monoclinic nickel iron selenide (NiFe2Se4) (C2/m)
functional: r²SCAN
total spin moment: 0.00 μB/formula unit

orthorhombic cesium mercury scandium telluride (CsHgScTe3) (Cmcm)
functional: r²SCAN
net moment: 0.00 μB/formula unit

tetragonal scandium cobalt carbide (Sc3Co2C3) (I4/mmm)
functional: r²SCAN
magnetic moment: 0.00 μB per formula unit

W2Al3Ge (C2)
functional: r²SCAN
magnetic moment per formula unit: 0.00 μB